{"compound": "RhIn2S4", "space_group": "Imma, orthorhombic", "method": "r2SCAN", "free-carrier plasma frequency [eV]": 2.23, "rms Fermi velocity ⟨v_F²⟩^(1/2) [×10⁵ m/s]": 3.72, "resistivity–mean free path product (ρλ) [×10⁻¹⁶ Ω m²]": 39.4, "lowest plasma frequency ωp [eV]": 1.95, "maximum plasma frequency [eV]": 2.46, "ρλ product along the best axis [×10⁻¹⁶ Ω m²]": 31.4}
{"compound": "Fe2HfP2", "space_group": "I4/mmm, tetragonal", "method": "r2SCAN", "free-carrier plasma frequency [eV]": 4.25, "rms Fermi velocity ⟨v_F²⟩^(1/2) [×10⁵ m/s]": 4.68, "resistivity–mean free path product (ρλ) [×10⁻¹⁶ Ω m²]": 13.1, "lowest plasma frequency ωp [eV]": 3.78, "maximum plasma frequency [eV]": 5.05, "ρλ product along the best axis [×10⁻¹⁶ Ω m²]": 9.80}
{"compound": "SmAuSb2", "space_group": "P4/nmm", "method": "r2SCAN+rVV10", "free-carrier plasma frequency [eV]": 4.83, "rms Fermi velocity ⟨v_F²⟩^(1/2) [×10⁵ m/s]": 8.18, "resistivity–mean free path product (ρλ) [×10⁻¹⁶ Ω m²]": 20.2, "lowest plasma frequency ωp [eV]": 2.56, "maximum plasma frequency [eV]": 5.63, "ρλ product along the best axis [×10⁻¹⁶ Ω m²]": 15.9}
{"compound": "Sn2PaTl2S6", "space_group": "C2/m, monoclinic", "method": "r2SCAN+rVV10", "free-carrier plasma frequency [eV]": 1.79, "rms Fermi velocity ⟨v_F²⟩^(1/2) [×10⁵ m/s]": 2.69, "resistivity–mean free path product (ρλ) [×10⁻¹⁶ Ω m²]": 43.9, "lowest plasma frequency ωp [eV]": 0.77, "maximum plasma frequency [eV]": 2.36, "ρλ product along the best axis [×10⁻¹⁶ Ω m²]": 26.7}
{"compound": "Pd5Mg2As2", "space_group": "P4/mmm, tetragonal", "method": "r2SCAN", "free-carrier plasma frequency [eV]": 3.95, "rms Fermi velocity ⟨v_F²⟩^(1/2) [×10⁵ m/s]": 5.70, "resistivity–mean free path product (ρλ) [×10⁻¹⁶ Ω m²]": 19.5, "lowest plasma frequency ωp [eV]": 3.79, "maximum plasma frequency [eV]": 4.03, "ρλ product along the best axis [×10⁻¹⁶ Ω m²]": 18.1}
{"compound": "Pd3YSb2", "space_group": "C2/m, monoclinic", "method": "r2SCAN", "free-carrier plasma frequency [eV]": 2.59, "rms Fermi velocity ⟨v_F²⟩^(1/2) [×10⁵ m/s]": 3.92, "resistivity–mean free path product (ρλ) [×10⁻¹⁶ Ω m²]": 30.8, "lowest plasma frequency ωp [eV]": 1.80, "maximum plasma frequency [eV]": 3.42, "ρλ product along the best axis [×10⁻¹⁶ Ω m²]": 19.6}
{"compound": "Pt2Te", "space_group": "C2/m, monoclinic", "method": "r2SCAN", "free-carrier plasma frequency [eV]": 5.96, "rms Fermi velocity ⟨v_F²⟩^(1/2) [×10⁵ m/s]": 7.88, "resistivity–mean free path product (ρλ) [×10⁻¹⁶ Ω m²]": 11.5, "lowest plasma frequency ωp [eV]": 5.06, "maximum plasma frequency [eV]": 7.38, "ρλ product along the best axis [×10⁻¹⁶ Ω m²]": 7.62}
{"compound": "Sc4C2O", "space_group": "R-3m, rhombohedral", "method": "r2SCAN", "free-carrier plasma frequency [eV]": 2.71, "rms Fermi velocity ⟨v_F²⟩^(1/2) [×10⁵ m/s]": 3.59, "resistivity–mean free path product (ρλ) [×10⁻¹⁶ Ω m²]": 24.5, "lowest plasma frequency ωp [eV]": 0.85, "maximum plasma frequency [eV]": 3.27, "ρλ product along the best axis [×10⁻¹⁶ Ω m²]": 16.9}
{"compound": "Pd5SrP3", "space_group": "Cmcm, orthorhombic", "method": "r2SCAN", "free-carrier plasma frequency [eV]": 2.28, "rms Fermi velocity ⟨v_F²⟩^(1/2) [×10⁵ m/s]": 3.19, "resistivity–mean free path product (ρλ) [×10⁻¹⁶ Ω m²]": 33.2, "lowest plasma frequency ωp [eV]": 1.62, "maximum plasma frequency [eV]": 3.00, "ρλ product along the best axis [×10⁻¹⁶ Ω m²]": 21.8}
{"compound": "Al2Ni2Y", "space_group": "I4/mmm, tetragonal", "method": "r2SCAN", "free-carrier plasma frequency [eV]": 5.04, "rms Fermi velocity ⟨v_F²⟩^(1/2) [×10⁵ m/s]": 4.70, "resistivity–mean free path product (ρλ) [×10⁻¹⁶ Ω m²]": 9.84, "lowest plasma frequency ωp [eV]": 4.54, "maximum plasma frequency [eV]": 5.27, "ρλ product along the best axis [×10⁻¹⁶ Ω m²]": 8.72}
{"compound": "GaPt5P", "space_group": "P4/mmm, tetragonal", "method": "r2SCAN", "free-carrier plasma frequency [eV]": 2.89, "rms Fermi velocity ⟨v_F²⟩^(1/2) [×10⁵ m/s]": 5.92, "resistivity–mean free path product (ρλ) [×10⁻¹⁶ Ω m²]": 38.4, "lowest plasma frequency ωp [eV]": 2.75, "maximum plasma frequency [eV]": 3.16, "ρλ product along the best axis [×10⁻¹⁶ Ω m²]": 32.1}
{"compound": "Pd2Pt5Al", "space_group": "Pbam", "method": "r2SCAN", "free-carrier plasma frequency [eV]": 3.52, "rms Fermi velocity ⟨v_F²⟩^(1/2) [×10⁵ m/s]": 2.43, "resistivity–mean free path product (ρλ) [×10⁻¹⁶ Ω m²]": 11.5, "lowest plasma frequency ωp [eV]": 2.93, "maximum plasma frequency [eV]": 4.37, "ρλ product along the best axis [×10⁻¹⁶ Ω m²]": 8.50}
{"compound": "AlPt2Sr", "space_group": "R-3m, rhombohedral", "method": "r2SCAN", "free-carrier plasma frequency [eV]": 4.25, "rms Fermi velocity ⟨v_F²⟩^(1/2) [×10⁵ m/s]": 5.77, "resistivity–mean free path product (ρλ) [×10⁻¹⁶ Ω m²]": 16.9, "lowest plasma frequency ωp [eV]": 3.38, "maximum plasma frequency [eV]": 5.60, "ρλ product along the best axis [×10⁻¹⁶ Ω m²]": 10.3}
{"compound": "Be12Mo", "space_group": "I4/mmm, tetragonal", "method": "r2SCAN", "free-carrier plasma frequency [eV]": 4.03, "rms Fermi velocity ⟨v_F²⟩^(1/2) [×10⁵ m/s]": 6.63, "resistivity–mean free path product (ρλ) [×10⁻¹⁶ Ω m²]": 23.0, "lowest plasma frequency ωp [eV]": 3.50, "maximum plasma frequency [eV]": 4.93, "ρλ product along the best axis [×10⁻¹⁶ Ω m²]": 16.3}
{"compound": "Al4RhCeSi2", "space_group": "P4/mmm, tetragonal", "method": "r2SCAN", "free-carrier plasma frequency [eV]": 2.79, "rms Fermi velocity ⟨v_F²⟩^(1/2) [×10⁵ m/s]": 3.89, "resistivity–mean free path product (ρλ) [×10⁻¹⁶ Ω m²]": 28.5, "lowest plasma frequency ωp [eV]": 2.19, "maximum plasma frequency [eV]": 3.05, "ρλ product along the best axis [×10⁻¹⁶ Ω m²]": 24.6}
{"compound": "SnGaCu2Ba", "space_group": "P4/nmm, tetragonal", "method": "r2SCAN", "free-carrier plasma frequency [eV]": 4.27, "rms Fermi velocity ⟨v_F²⟩^(1/2) [×10⁵ m/s]": 5.49, "resistivity–mean free path product (ρλ) [×10⁻¹⁶ Ω m²]": 18.4, "lowest plasma frequency ωp [eV]": 1.86, "maximum plasma frequency [eV]": 5.06, "ρλ product along the best axis [×10⁻¹⁶ Ω m²]": 13.6}